- perovskite BaZrS3 in Pnma: r²SCAN+rVV10 field gradient Vzz (Ba) 4.10 ×10²¹ V/m², field gradient's asymmetry (Ba) 0.86, quadrupole coupling size (Ba) 23.4 MHz, highest NQR line (Ba) 13.0 MHz, field gradient Vzz (Zr) 0.65 ×10²¹ V/m², field gradient's asymmetry (Zr) 0.38
- Fe6OF11 in P1: r²SCAN+U field gradient Vzz (O) -3.58 ×10²¹ V/m², field gradient's asymmetry (O) 0.66, quadrupole coupling size (O) 2.22 MHz, highest NQR line (O) 0.621 MHz
- NaInSeS in I212121, No. 24: r²SCAN+rVV10 field gradient Vzz (Na) 1.03 ×10²¹ V/m², field gradient's asymmetry (Na) 0.61, quadrupole coupling size (Na) 2.58 MHz, highest NQR line (Na) 1.37 MHz, field gradient Vzz (In) 6.41 ×10²¹ V/m², field gradient's asymmetry (In) 0.29
- Pd2InSn2 in Pmmn, No. 59: r²SCAN field gradient Vzz (In) 5.33 ×10²¹ V/m², field gradient's asymmetry (In) 0.66, quadrupole coupling size (In) 99.5 MHz, highest NQR line (In) 16.0 MHz